First-principles data

| Crystal | Symmetry | Functional | Unit cell volume [Å³] | Number of formula units Z |
|---|---|---|---|---|
| LiSnAs | P63mc | r2SCAN meta-GGA | 137.6 | 2 |